Within r²SCAN, HoScO3 (No. 62) is found to have a mean on site force constant (Ho) of 229 N/m, a mean on site force constant (Sc) of 282 N/m and a mean on site force constant (O) of 181 N/m.

K3P11 (No. 60) was studied in r2SCAN+rVV10, where its mean on site force constant (K) equals 28 N/m and its mean on site force constant (P) equals 180 N/m.

VMoO5 (No. 8) was studied in r2SCAN+U, where its mean on site force constant (V) equals 447 N/m, its mean on site force constant (Mo) equals 670 N/m and its mean on site force constant (O) equals 249 N/m.

CrWO4 (No. 65) was studied in r2SCAN+U, where its mean on site force constant (Cr) equals 334 N/m, its mean on site force constant (W) equals 524 N/m and its mean on site force constant (O) equals 253 N/m.

CaCrB3O7 (Cmme) was studied in r2SCAN+U, where its mean on site force constant (Ca) equals 83 N/m, its mean on site force constant (Cr) equals 430 N/m, its mean on site force constant (B) equals 497 N/m and its mean on site force constant (O) equals 375 N/m.

Within r²SCAN, RhAsS (No. 29) is found to have a mean on site force constant (Rh) of 278 N/m, a mean on site force constant (As) of 239 N/m and a mean on site force constant (S) of 205 N/m.

Tl4SiS4 (No. 9) was studied in r2SCAN+rVV10, where its mean on site force constant (Tl) equals 33 N/m, its mean on site force constant (Si) equals 288 N/m and its mean on site force constant (S) equals 112 N/m.

InAl2CrS6 (No. 15) was studied in r²SCAN, where its mean on site force constant (In) equals 126 N/m, its mean on site force constant (Al) equals 201 N/m, its mean on site force constant (Cr) equals 170 N/m and its mean on site force constant (S) equals 148 N/m.

NaH2AsO4·H2O (No. 11) was studied in r2SCAN+rVV10, where its mean on site force constant (Na) equals 55 N/m, its mean on site force constant (H) equals 230 N/m, its mean on site force constant (As) equals 818 N/m and its mean on site force constant (O) equals 376 N/m.

Within r²SCAN, dolomite-type CaSn(BO3)2 is found to have a mean on site force constant (Ca) of 125 N/m, a mean on site force constant (Sn) of 440 N/m, a mean on site force constant (B) of 622 N/m and a mean on site force constant (O) of 340 N/m.

Within r²SCAN, BaSrZn2F8 (No. 82) is found to have a mean on site force constant (Ba) of 133 N/m, a mean on site force constant (Sr) of 126 N/m, a mean on site force constant (Zn) of 202 N/m and a mean on site force constant (F) of 94 N/m.

β-BaZn2P2 was studied in r²SCAN, where its mean on site force constant (Ba) equals 45 N/m, its mean on site force constant (Zn) equals 81 N/m and its mean on site force constant (P) equals 113 N/m.

YBiTe3 (P21/m) was studied in r2SCAN+rVV10, where its mean on site force constant (Y) equals 97 N/m, its mean on site force constant (Bi) equals 79 N/m and its mean on site force constant (Te) equals 75 N/m.

Within r2SCAN+rVV10, Na3Y2ScSe6 (No. 12) is found to have a mean on site force constant (Na) of 32 N/m, a mean on site force constant (Y) of 129 N/m, a mean on site force constant (Sc) of 105 N/m and a mean on site force constant (Se) of 95 N/m.

dolomite-type BaSn(BO3)2 was studied in r²SCAN, where its mean on site force constant (Ba) equals 92 N/m, its mean on site force constant (Sn) equals 447 N/m, its mean on site force constant (B) equals 615 N/m and its mean on site force constant (O) equals 329 N/m.

Ba3BiO (No. 221) was studied in r2SCAN+rVV10, where its mean on site force constant (Ba) equals 55 N/m, its mean on site force constant (Bi) equals 46 N/m and its mean on site force constant (O) equals 56 N/m.